DFT results

Task: estimate the DFT (r2SCAN) result for Cu₆PtO₈ [Pmmm, no. 47].
Answer: volume of the unit cell 171.4 Å³ and number of formula units Z 1

Q: What does r2SCANh give for BiSbO₃ [P2₁/c, no. 14]?
A: The volume of the unit cell is 337.0 Å³, the number of formula units Z is 4 and the volume per atom is 16.85 Å³.

Task: estimate the DFT-PBEsol result for Sc₃URe₈ [P3m1, no. 156].
Answer: unit cell volume 205.4 Å³ and number of formula units Z 1

Q: What does DFT (r2SCAN) give for lithium metaplumbate [C2/c, no. 15]?
A: The cell volume V is 256.3 Å³, the number of atoms in the cell is 24 and the volume per atom is 10.68 Å³.

Task: estimate the DFT (r2SCAN) result for Cu2AgAsSeS3 [Cm].
Answer: unit cell volume 323.3 Å³, number of formula units Z 2 and volume per atom 20.20 Å³

Q: What does PET-OMAD-S (machine-learned potential) give for Ir6Cu3Mg2Zn [Cmm2]?
A: The unit cell volume is 333.0 Å³, the number of atoms in the cell is 24 and the volume per atom is 13.88 Å³.

Task: estimate the DFT-PBEsol result for BaCa₄O₅ [C2/m, no. 12].
Answer: cell volume 299.7 Å³, number of formula units Z 2 and volume per atom 14.98 Å³

Task: estimate the DFT-PBEsol result for Cd2Pb2SnS5 [R3m].
Answer: conventional cell volume (hexagonal axes, Z = 3) 683.8 Å³

Q: What does DFT (r2SCAN) give for Rh3CuAl2 [P4/mmm]?
A: The volume of the unit cell (Z = 1) is 78.29 Å³.

Task: estimate the r2SCAN+U result for Sc₂V₇O₁₀ [P-1, no. 2].
Answer: unit cell volume 201.6 Å³ and number of atoms in the cell 19

Q: What does PET-MAD-S 1.6 (machine-learned potential) give for GeSi₂ [I4₁/amd, no. 141]?
A: The unit-cell volume is 251.4 Å³, the number of formula units Z is 4 and the volume per atom is 20.95 Å³.

Task: estimate the DFT-PBEsol result for Ti₂V₆C₄AsP₃ [Cm, no. 8].
Answer: unit-cell volume 361.3 Å³ and number of formula units Z 2

Q: What does DFT (r2SCAN) give for RuAl₃ [Cmcm, no. 63]?
A: The unit cell volume (Z = 4) is 239.5 Å³.

Q: What does DFT (LDA) give for CaAgSCl [R3m]?
A: The cell volume (hexagonal axes, 12 atoms) is 275.8 Å³.

Q: What does DFT (r2SCAN) give for TaZnGa₂ [I-4m2, no. 119]?
A: The unit cell volume (Z = 2) is 123.7 Å³ and the volume per atom is 15.46 Å³.

Q: What does DFT-PBEsol give for Zn2Sn2SiGeO10 [C2]?
A: The unit cell volume is 408.9 Å³ and the number of formula units Z is 2.

Task: estimate the DFT-PBE result for Mo6Cr6Fe [R-3m].
Answer: cell volume V (hexagonal axes) 526.5 Å³ and number of atoms in the cell 39

Q: What does rev-vdW-DF2 give for Nb₆InPb [Pm-3, no. 200]?
A: The cell volume V (Z = 1) is 154.0 Å³.

Task: estimate the rVV10 result for WO2F2 [Cmcm].
Answer: unit-cell volume 260.9 Å³ and number of atoms in the cell 20

Q: What does r2SCAN+rVV10 give for BaSn₂Bi [Cm, no. 8]?
A: The cell volume is 1037 Å³ and the number of atoms in the cell is 32.

Task: estimate the DFT (r2SCAN) result for CuScS₂ [R3m, no. 160].
Answer: cell volume (hexagonal axes, Z = 3) 222.2 Å³

Q: What does DFT-PBEsol give for Ti₃VSi₂N₂ [P-3m1, no. 164]?
A: The cell volume V is 187.9 Å³ and the number of atoms in the cell is 16.

Task: estimate the DFT-PBEsol result for hydrophilite (calcium chloride).
Answer: unit cell volume (Z = 2) 164.4 Å³

Task: estimate the MACE-MPA-0 (machine-learned potential) result for HfZr₃O₈ [P1, no. 1].
Answer: volume of the conventional unit cell 140.2 Å³, number of formula units Z 1 and volume per atom 11.68 Å³

Q: What does optB88-vdW give for GeSb₂S₄ [I-4m2, no. 119]?
A: The unit cell volume is 341.0 Å³ and the number of atoms in the cell is 14.

Q: What does DFT (LDA) give for ZnSb2O6 [P42/mnm]?
A: The volume of the conventional unit cell is 199.4 Å³ and the number of formula units Z is 2.

Task: estimate the DFT (r2SCAN) result for Mo₂Zn₃Ge [P4₁32, no. 213].
Answer: cell volume (Z = 4) 335.3 Å³ and volume per atom 13.97 Å³

Task: estimate the MACE-MPA-0 (machine-learned potential) result for Ti₂NbSb [P4/mmm, no. 123].
Answer: unit-cell volume (4 atoms) 73.33 Å³

Q: What does r2SCAN+D3(BJ) give for C₆Cl₂Sb₂S₄ [P2₁/c, no. 14]?
A: The unit cell volume is 631.4 Å³ and the number of atoms in the cell is 28.

Q: What does PET-OMAD-S (machine-learned potential) give for Cd5STe3Se [P1]?
A: The unit cell volume (10 atoms) is 308.5 Å³.

Q: What does HISS give for AuCNS [Pnnm]?
A: The cell volume V is 335.1 Å³, the number of formula units Z is 4 and the volume per atom is 20.95 Å³.

Task: estimate the DFT (r2SCAN) result for Sc₆SeS₅ [C2/m, no. 12].
Answer: conventional cell volume 435.1 Å³, number of formula units Z 2 and volume per atom 18.13 Å³